Simulation summary

With r²SCAN, we obtain for Ba2ZrSe4 (P42/ncm) an optical dielectric constant of 7.43.